First-principles data

MgIn2GeN4 [I-42m]
functional: HSE06 with spin-orbit coupling where it matters, at 300 K
density-of-states mass of the electrons in HSE06: 0.17 mₑ

Li₃YP₂ [P-3m1]
functional: HSE06 with spin-orbit coupling where it matters, at 300 K
density-of-states mass of the electrons in HSE06: 0.91 mₑ

TeO₃ [Cmcm], carriers: electrons
functional: HSE06 with spin-orbit coupling where it matters, at 300 K
density-of-states mass of the electrons in HSE06: 0.57 mₑ

In₅P₃S₃ [Cm]
functional: HSE06 with spin-orbit coupling where it matters, at 300 K
density-of-states mass of the electrons in HSE06: 0.16 mₑ

Cu₂ZrTe₂Se [C2/m]
functional: HSE06 with spin-orbit coupling where it matters, at 300 K
density-of-states mass of the electrons in HSE06: 1.21 mₑ